First-principles data

[PBEsol] MgCd2Zn2HgO6 (Cm): cell volume V (24 atoms) = 335.7 Å³, volume per atom = 13.99 Å³
[r2SCAN] NaNbNi2Sb2 (I-42d): volume of the unit cell = 440.9 Å³, number of formula units Z = 4, volume per atom = 18.37 Å³
[GFN1-xTB (tight binding)] Nb3SnS8 (R3m) (remark: doubtful: it relaxed to a cell whose proportions differ from the given one's by over 8%): unit-cell volume (hexagonal axes, Z = 3) = 593.0 Å³
[PET-OMat-S (machine-learned potential)] HfSnO4 (C2/m): cell volume V (24 atoms) = 340.6 Å³
[r²SCAN+U] Mn2O3 (Imm2): cell volume (10 atoms) = 108.9 Å³
[vdW-DF3-opt1] Hf2ZrSe3Te3 (P3m1): unit cell volume = 241.8 Å³, number of atoms in the cell = 9
[HSE06] La2Co2AlSi (P4mm): cell volume V = 124.5 Å³, number of formula units Z = 1
[r2SCAN] WTiC (P-3m1): volume of the conventional unit cell (Z = 2) = 75.53 Å³
[MACE-MPA-0 (machine-learned potential)] Hf3Al (Pmmn): unit-cell volume (Z = 2) = 162.6 Å³
[PBEsol] Zr2TiNbN4 (P3m1): cell volume (8 atoms) = 86.60 Å³
[PBE] La5Ir2Sn (I4/mcm): volume of the unit cell (32 atoms) = 941.1 Å³, volume per atom = 29.41 Å³
[r2SCAN] PtAu (Pm-3m): cell volume (Z = 1) = 32.88 Å³, volume per atom = 16.44 Å³